Calculated properties

| compound | symmetry | case | method | mean density of states in a window of roughly ±0.2 eV centred on EF [states/eV per atom] |
|---|---|---|---|---|
| Au3RuLa4 | Pmm2, No. 25 | - | DFT (PBEsol) | 0.718 |
| AgZr2Sc2 | I4/mmm, No. 139 | - | HSE03 | 1.155 |
| GaZn8Ni6 | R-3, No. 148 | (10-11) surface plane, thickness t = 11.1 Å | HSE12s | 0.365 |
| Ca2NiCuSn4 | Amm2 | (010) surface, 6.5 Å film | DFT (PBEsol) | 0.591 |